Q: What does r²SCAN give for CaRb<sub>2</sub>CsF<sub>5</sub> in Immm?
A: The electron effective mass along [001] is 0.55 m_e, the effective electron mass in the a direction is 0.57 m_e and the effective electron mass in the b direction is 0.57 m_e.

Task: estimate the r²SCAN result for Al<sub>4</sub>Pd<sub>3</sub>Mn in P4/mmm.
Answer: shear modulus 59.6 GPa, Young's modulus E 157 GPa, transverse contraction ratio 0.32, crystal density 7.06 g/cc, bulk modulus under hydrostatic loading 143 GPa and universal anisotropy 2.1

Task: estimate the r2SCAN+rVV10 result for Ca<sub>2</sub>S in R-3m.
Answer: luminous transmittance of a 10 nm thick film 85 %, energy width ΔE of the hyperbolic window 0.51 eV and ⟨ε<sub>2</sub>^inter⟩ (800–2500 nm) 11

Task: estimate the HSE06 result for Cu2HgSnSe4 in I-4.
Answer: m<sub>e</sub>* 0.05 m_e

Task: estimate the r²SCAN result for GaCo<sub>3</sub> in Immm.
Answer: imaginary part of the interband dielectric function at 3 eV 12 and imaginary part of the interband dielectric function at 5 eV 6.0

Task: estimate the r²SCAN result for TiTaP in Pnma.
Answer: incompressibility 194 GPa

Q: What does r²SCAN give for Fe5Pd6Pt in Immm (remark: metallic, and in good metals electrons carry most of the heat)?
A: The B/G is 2.69, the longitudinal sound velocity is 5.01 km s⁻¹, the shear wave velocity is 2.50 km s⁻¹, the mean sound speed is 2.80 km s⁻¹, the θ<sub>Debye</sub> is 346 K and the κ<sub>L</sub>,min is 0.96 W/(m·K).

Q: What does r2SCAN+rVV10 give for Se<sub>2</sub>Cl<sub>2</sub> in P2<sub>1</sub>/c?
A: The maximum phonon frequency is 343 cm⁻¹, the highest long-wavelength LO phonon frequency ω<sub>LO</sub> is 343 cm⁻¹, the phonon band centre is 140 cm⁻¹, the Debye temperature Θ<sub>D</sub> based on the mean phonon frequency ⟨ω⟩ is 269 K, the maximum phonon gap is 127 cm⁻¹ and the zero-point energy (ZPE) is 26.1 meV/atom.

Task: estimate the HSEsol+SOC result for NbV<sub>4</sub>C<sub>4</sub> in I4/m.
Answer: atomic volume 10 A^3/atom

Q: What does PBEsol give for CdZnZr<sub>4</sub>O in P-1?
A: The electronic DOS in a window of about ±0.4 eV centered on the Fermi energy is 0.802 states/eV per atom.

Q: What does r2SCAN + SOC give for holes in InAl2N3 in Cc?
A: The maximum S²σ/τ at 300 K is 18 ×10¹⁰ W/(m K² s), the maximum S²σ/τ at 600 K is 39 ×10¹⁰ W/(m K² s) and the maximum S²σ/τ at 900 K is 52 ×10¹⁰ W/(m K² s).

Q: What does r2SCAN+U give for the (100) face of Co-åkermanite (CoCa<sub>2</sub>Si<sub>2</sub>O<sub>7</sub>) (O-terminated, with Ca beneath)?
A: The Co magnetic moment (topmost sites, within atomic spheres) is 2.41 μB.